Simulation summary

- TaNbV2Ni2 (#38): r2SCAN tantalum 5d density of states at the Fermi energy per eV per tantalum atom 0.82, niobium 4d density of states at the Fermi energy per eV per niobium atom 0.93, vanadium 3d density of states at the Fermi energy per eV per vanadium atom 0.87, nickel 3d density of states at the Fermi energy per eV per nickel atom 0.61
- Hf6Zr2Mn (#189): r2SCAN hafnium 5d density of states at the Fermi energy per eV per hafnium atom 0.73, zirconium 4d density of states at the Fermi energy per eV per zirconium atom 0.63, manganese 3d density of states at the Fermi energy per eV per manganese atom 0.34
- VCuGe2 (P4/nmm): r2SCAN vanadium 3d density of states at the Fermi energy per eV per vanadium atom 1.05, copper 3d density of states at the Fermi energy per eV per copper atom 0.029, germanium 4s density of states at the Fermi energy per eV per germanium atom 0.004, germanium 4p density of states at the Fermi energy per eV per germanium atom 0.040
- Pt2Bi (#12): r2SCAN platinum 5d density of states at the Fermi energy per eV per platinum atom 0.48, bismuth 6s density of states at the Fermi energy per eV per bismuth atom 0.040, bismuth 6p density of states at the Fermi energy per eV per bismuth atom 0.36